Computed values

Q: What does r2SCAN give for Mg2Rh4Pt2B (space group I4/mmm)?
A: The absorption cross section per particle volume (C_abs/V) for a small sphere immersed in water, 400 to 700 nm is 17 μm²/μm³ and the absorption cross section per particle volume (C_abs/V) for a small sphere immersed in water, 700 to 1350 nm is 3.7 μm²/μm³.

Task: estimate the r2SCAN result for YAu₂Ga (space group P6₃/mmc).
Answer: absorption cross section per particle volume (C_abs/V) for a small sphere immersed in water, 400 to 700 nm 21 μm²/μm³ and absorption cross section per particle volume (C_abs/V) for a small sphere immersed in water, 700 to 1350 nm 6.2 μm²/μm³